formula  symmetry  case  theory  remark  result
cubic Si(100) with a hexagonal Ru(10$\bar{1}$0) overlayer  -  -  r²SCAN+rVV10  -  shortest interatomic distance across the interface 2.31 Å; interface dipole (ID) 0.27 eV
Ti$_{3}$RuCu$_{2}$  P4/mmm, #123  -  r2SCAN meta-GGA  -  mean atomic volume 14.4 A^3/atom
YAu$_{5}$As  P4/mmm, #123  -  r2SCAN meta-GGA  -  density ρ 13.50 g/cc; nearest-neighbor distance averaged over all atoms 2.819 Å; lattice parameter a 4.329 Å; lattice constant c 7.538 Å; d$_{avg}$ (Au site to first-shell neighbours) 2.911 Å
YPd$_{8}$  I4/mmm, #139  -  r2SCAN meta-GGA  -  ε″ (interband, 0.5 eV) 60; ε″ (interband, 0.75 eV) 48; ε″ (interband, 1 eV) 40; ε″ (interband, 1.25 eV) 32; ε″ (interband, 1.5 eV) 25; ε″ (interband, 2 eV) 16
Fe$_{3}$As  Pm$\bar{3}$n, #223  substitutional aluminum on the arsenic site (AlAs), 1 in 8  r2SCAN meta-GGA  -  density of states N(E) averaged over approximately E$_{F}$ ± 0.4 eV 0.480 states/eV per atom; spin polarisation near the Fermi level -42.27 %; maximum spin magnetic moment on a single atom 2.784 Bohr magnetons
Ac$_{2}$UO$_{6}$  Immm, #71  -  r2SCAN meta-GGA  -  formation energy relative to the convex hull 0.0 meV/atom; cohesive energy (E$_{coh}$) 6.90 eV/atom; density ρ 9.58 g/cc; formation energy with SOC -3.639 eV/atom
Cs$_{2}$TlRh$_{3}$F$_{12}$  R$\bar{3}$m, #166  -  r2SCAN meta-GGA  -  electron density-of-states effective mass 11 m₀; effective DOS N$_{c}$ (T = 300 K) 9.5e+20 cm^-3; energy offset of the second conduction band from the first 0.00 eV; effective mass of a hole (m*$_{h}$) 6.0 m₀; m*$_{DOS}$,h 7.0 m₀; effective DOS N$_{v}$ (T = 300 K) 4.7e+20 cm^-3
ordered Sc$_{0.125}$Al$_{0.875}$N  Cm, #8  -  r2SCAN meta-GGA  signs depend on the cell's orientation  piezoelectric matrix element e$_{31}$ (stress-charge form) -0.01 C m⁻²; piezoelectric matrix element e$_{32}$ (stress-charge form) 0.08 C m⁻²; piezoelectric matrix element e$_{33}$ (stress-charge form) -0.06 C m⁻²; piezoelectric matrix element e$_{35}$ (stress-charge form) -0.29 C m⁻²
Bi2SiO5  Cmc21  -  r2SCAN meta-GGA  -  formation energy relative to the convex hull 11 meV/atom; cohesive energy (E$_{coh}$) 4.91 eV/atom; density ρ 7.82 g/cc; formation energy with SOC -1.865 eV/atom
Mg$_{3}$MnTa$_{3}$N$_{8}$  R$\bar{3}$m, #166  -  r2SCAN meta-GGA  -  mean atomic volume 10.7 A^3/atom
Mn$_{2}$HfGe$_{4}$O$_{12}$  P4/nbm, #125  -  r²SCAN+U shifted to the HSE06 gap  -  refractive index extrapolated to infinite wavelength 1.85; high-frequency dielectric constant ε$_{∞}$ 3.42; n at 589 nm 1.88; Δn(λ → ∞) 0.007; double refraction for 589 nm light 0.007; Abbe number 42
Fm-3m K2O(111) on Fd-3m Ge(111)  -  -  r²SCAN+rVV10  -  work of separation 0.439 J m⁻²; shortest interatomic distance across the interface 3.34 Å; interface dipole (ID) -2.64 eV
copper(II) hexafluorozirconate (CuZrF$_{6}$)  P$\bar{1}$, #2  -  r2SCAN meta-GGA  -  C$_{11}$ 42.1 GPa; C$_{12}$ -15.5 GPa; C$_{13}$ 16.4 GPa; C$_{22}$ 31.6 GPa; C$_{23}$ 15.7 GPa; C$_{33}$ 68.9 GPa
BaCaTiSnO$_{6}$  F$\bar{4}$3m, #216  -  mBEEF  -  mean atomic volume 12.9 A^3/atom
Pb$_{2}$ZnSe$_{2}$Te  P$\bar{3}$m1, #164  -  DFT-LDA  without LO-TO splitting  highest optical phonon frequency at Γ 155 cm-1
K$_{2}$HgPaI$_{6}$  R3, #146  -  r²SCAN+rVV10  -  formation energy relative to the convex hull 96 meV/atom; cohesive energy (E$_{coh}$) 3.01 eV/atom; density ρ 4.37 g/cc; formation energy with SOC -1.170 eV/atom